Computed values

Crystal & Space group & System & Method & Remark & Result & lab value \\
\hline
HgMg$_2$S$_3$ & No. 156 & - & WC & - & calculated E$_g$ (direct) 1.005 eV & - \\
lithium orthothiosilicate & No. 62 & - & r2SCAN with independent particles and HSE06's gap & - & ε$_∞$ (IPA) 4.04; Abbe value 26.8; spread of the absorption onset energy E$_{onset}$ between polarisations 0.29 eV; optical absorption coefficient α at 589 nm 0.00 per μm & - \\
rutile-type iridium dioxide & - & - & GGA-PBE & - & electronic DOS in a window of about ±0.2 eV centered on the Fermi energy 0.516 states/eV per atom & - \\
zinc-blende InP & F-43m & +2% biaxial strain in the (111) plane, other dimensions held & DFT-LDA & doubtful: the gap is so narrow that the bands may be inverted & harmonic average of the effective mass of holes over crystal directions 0.063 m_0 & unstrained InP (F-43m): hole mass 0.64 m_e (weighted average) \\
WSe3 & P4/ncc & -1.5% biaxial strain in the (001) plane, other dimensions held & GFN1-xTB (tight binding) & doubtful: it relaxed to a cell whose proportions differ from the given one's by over 8% & calculated E$_g$ (direct) 0.461 eV & - \\
Hg3AlOF7 & P3m1 & - & r2SCAN+D4 & - & volumetric mass density 7.12 g/cc; energy relative to competing phases 129 meV per atom & - \\
Sr$_2$(CN$_2$)Cl$_2$ & No. 12 & - & r²SCAN & - & volumetric mass density 3.20 g/cc; energy relative to competing phases -38 meV per atom; cohesive energy 5.16 eV/atom & - \\
Na2MnTeO6 & P-31c & - & r²SCAN & - & volumetric mass density 4.54 g/cc; energy relative to competing phases -67 meV per atom; cohesive energy 4.23 eV/atom & - \\
BaPb$_3$SnS$_5$ & No. 160 & - & r2SCAN+rVV10 & - & heat of formation -1.0 eV/atom & - \\
Li$_4$MgRhO$_6$ & No. 5 & - & r²SCAN & - & average volume per atom 9 Å^3/atom & - \\
Mn$_4$Co$_4$C & No. 139 & - & r²SCAN & - & volumetric mass density 7.65 g/cc; cohesive energy 4.44 eV/atom; Fermi-level density of states 0.33 per eV per atom & - \\
MgPd6CuB & No. 216 & - & a learned potential, quasi-harmonic to first order, on a structure that the potential relaxed and DFT didn't & - & direction-averaged linear CTE at 300 K (MLIP) 10.9 10⁻⁶/K; MLIP-predicted mean CLTE, 300 K to 1000 K 11.6 10⁻⁶/K; Grüneisen γ (300 K, ML potential) 1.98; (∂P/∂T)_V at 300 K from a machine-learned interatomic potential 5.37 MPa/K; axial thermal expansivity along a at T = 300 K using a machine-learned force field 10.9 10⁻⁶/K; α$_b$ (300 K, MLIP) 10.9 10⁻⁶/K & - \\
NaCdAs & No. 62 & - & r2SCAN+rVV10 & - & net magnetization 0.0 Bohr magnetons per atom & - \\
beta-cristobalite SiO2 & I-42d & +1% uniaxial strain along [001] & GGA-PBEsol & - & electron band mass 0.55 m_0 & SiO2 (amorphous): electron mass 0.5 m_e (film, tunnelling effective mass, thermally grown thin oxide, Fowler-Nordheim tunnelling) \\
LiCa$_3$NbN$_4$ & No. 88 & - & HSE & - & calculated E$_g$ (direct) 2.89 eV & - \\
Ba$_2$Mg$_4$Bi$_3$As & No. 8 & - & GGA-PBEsol & - & average distance between Bi and its 4 nearest neighbours 2.936 Å; average distance between As and its 4 nearest neighbours 2.772 Å & - \\
Si: the Si(001) surface with 1 Br, 1 P and 1 Si added, structure 0e2a53 & - & - & PBEsol & - & relative energy (starting structure = 0) -1.42 eV & - \\
ordered Mg$_{0.5}$Hg$_{0.5}$S & No. 115 & - & GGA-PBEsol & - & cell length a 4.112 Å; lattice constant c 5.651 Å; volumetric mass density 5.022 g/cc; mean nearest-neighbour (NN) spacing 2.472 Å; distance from sulfur to the closest atom in its first coordination shell 2.447 Å; largest S–ligand distance in the first coordination shell 2.544 Å & - \\
RbNaTiO$_3$ & No. 15 & - & r2SCAN+rVV10 & - & net magnetization 0.0 Bohr magnetons per atom & - \\
WS2 with 30% MoS2, doped with 10^19.5 cm⁻³ Nb, grown at 900 °C with anion share 1 and 10^−4 bar of hydrogen, annealed at 550 °C & - & - & HSE06 with charged-cell correction & hydrogen from H2 or its compound with the anion, whichever gives it the lower chemical potential & acceptor transition level relative to the VBM 0.174 eV & - \\
TiAu$_2$Zn & No. 225 & - & r²SCAN & - & net magnetization 0.0 Bohr magnetons per atom & - \\
CuBe$_2$BS$_4$ & No. 7 & temperature: 300, carriers: holes, doping: 19 & r2SCAN's bands with HSE06's correction to the gap (with spin-orbit coupling) & - & calculated E$_g$ (with SOC) 3.37 eV & - \\
Nd$_2$CoNiGa$_2$ & No. 26 & - & GGA-PBE & - & volumetric mass density 7.87 g/cc; energy relative to competing phases -1 meV per atom; Fermi-level density of states 0.74 per eV per atom & - \\
LiNbO3-type magnesium metasilicate & - & neutral missing Mg atom, 40-atom cell & r²SCAN & - & calculated max. energy gap near E$_F$ 5.973 eV; calculated energy gap between occupied and unoccupied states 0.039 eV & undoped MgSiO3 (enstatite, Pbca): band gap 8.8 eV (300 K, normal-incidence specular reflectance) \\
cubic gallium(III) phosphide & - & -0.8% biaxial strain in the (001) plane & GGA-PBEsol & - & volumetric mass density 4.203 g/cc; mean nearest-neighbour (NN) spacing 2.347 Å; distance from gallium to the closest atom in its first coordination shell 2.347 Å; largest Ga–ligand distance in the first coordination shell 2.347 Å; (001) out-of-plane strain 0.713 % & unstrained GaP (cubic -43m, F-43m): density 4130 kg/m³ \\
Eu$_2$InC & No. 123 & - & r²SCAN & - & calculated VBM–CBM gap 0.0 eV & - \\
Co$_4$O(PO$_4$)$_2$Cl & No. 5 & - & r2SCAN+U & - & maximum on-site magnetic moment 2.80 μ_B; μ_0M_s 0.12 T; energy change from FM to the most stable non-FM ordering -51 meV per magnetic atom & - \\
SnO:Li ([Li] = 10^19.6 cm⁻³, growth temperature 700 °C, anion share 1) & - & - & r2SCAN & in holes, at the solubility limit & common logarithm of the doping limit per cubic centimetre 20.23 & - \\
Co2AlSi2 & P3m1 & double counting: fixed, kelvin: 600 & PBEsol+DMFT at 600 K with a fixed double counting, paramagnetic & - & DMFT spectral gap in the paramagnetic state 0.0 eV; correlation-induced mass enhancement calculated with DMFT 1.2; coefficient of the T-linear electronic heat capacity per formula unit in DMFT 3.8 mJ/(mol K²); largest screened local moment along one axis from paramagnetic DMFT 0.0 μ_B; maximum DMFT instantaneous local moment √⟨m_z²⟩ 1.30 μ_B & - \\
YFeGa4 & Pmma & - & r²SCAN & - & volumetric mass density 6.90 g/cc; energy relative to competing phases 68 meV per atom; cohesive energy 3.73 eV/atom; Fermi-level density of states 0.33 per eV per atom & - \\
brannerite-type MgV2O6 & C2/m & - & r2SCAN+U & - & volumetric mass density 3.66 g/cc; energy relative to competing phases -4 meV per atom & - \\
defect chalcopyrite zinc thiogallate & - & - & HSE & - & calculated VBM–CBM gap 3.5 eV & - \\